{"compound": "AgMnTe4Tl2", "space_group": "I-42m", "method": "HSE06", "total magnetic moment per atom [μ_B/atom]": 0.56}
{"compound": "Al8LaY3", "space_group": "P3m1", "method": "r²SCAN", "principal component of the electric field gradient at the lanthanum site [×10²¹ V/m²]": 0.00}
{"compound": "Br2F4TiTl2", "space_group": "I4/mmm", "method": "r²SCAN", "heat of formation [eV/atom]": -2.39}
{"compound": "La2PtRh3Sn4", "space_group": "P-4m2", "method": "r²SCAN", "unscreened intraband plasma energy [eV]": 4.05, "minimum unscreened ħω_p over polarizations [eV]": 2.63, "energy of the lowest plasmon mode [eV]": 13.55, "plasmonic quality factor −ε_1/ε_2 at 633 nm": 0.01, "solar absorptance α_s (opaque) [%]": 43, "VLT (10 nm film) [%]": 35}
{"compound": "Fm-3m Al(100) on I-42m NiSi3P4(100)", "method": "r2SCAN+rVV10", "d_min (film–substrate) [angstrom]": 2.35, "interface dipole [eV]": -0.552}
{"compound": "Ca7F3KO12Si3", "space_group": "P31c", "method": "r²SCAN", "shear modulus [GPa]": 53.6, "elastic modulus [GPa]": 135, "Poisson's coefficient ν": 0.26, "D_calc [g/cm3]": 3.25, "K [GPa]": 92.1, "elastic anisotropy (universal index)": 0.05}
{"compound": "Ba4Sb4Ti", "space_group": "P4_2/nmc", "system": "chromium substitutional on titanium (CrTi), optimal growth conditions for forming the defect", "method": "r2SCAN+rVV10 with HSE06 band edges", "remark": "further charges may be stable", "formation energy E_f of the defect with charge +2 for a Fermi level at the top of the valence band [eV]": 1.76, "formation energy E_f of the defect with charge +1 for a Fermi level at the top of the valence band [eV]": 1.12, "formation energy E_f of the defect with charge 0 for a Fermi level at the top of the valence band [eV]": 0.96, "formation energy E_f of the defect with charge -1 for a Fermi level at the top of the valence band [eV]": 1.56, "formation energy E_f of the defect with charge -2 for a Fermi level at the top of the valence band [eV]": 2.37, "formation energy E_f of the defect with charge -3 for a Fermi level at the top of the valence band [eV]": 3.43}
{"compound": "BaBON", "space_group": "P21/c", "method": "r²SCAN", "valence-band separation E_v1 − E_v2 [eV]": 0.00}
{"compound": "PRhV", "space_group": "Pnma", "method": "r²SCAN", "average Bader charge of V [e]": 1.20, "average Bader charge of Rh [e]": -0.50, "average Bader charge of P [e]": -0.70}
{"compound": "MgO3Sn2", "space_group": "Pnma", "system": "600 K", "method": "r²SCAN", "median group velocity of heat-carrying phonons along the direction of highest thermal conductivity [km s⁻¹]": 1.8, "median lifetime of heat-carrying phonons along the direction of highest thermal conductivity [ps]": 3.1}
{"compound": "BaPd2Si4", "space_group": "I4/mmm", "method": "r²SCAN", "interband ε_2 at 3 eV": 7.1, "interband ε_2 at 5 eV": 7.1}
{"compound": "BaAl2Sb2O7", "space_group": "R32", "system": "self-trapped electron", "method": "r²SCAN", "polaron binding energy [eV]": 0.35, "trap level below the conduction band edge [eV]": 1.20, "distortion energy E_dist [eV]": 0.85}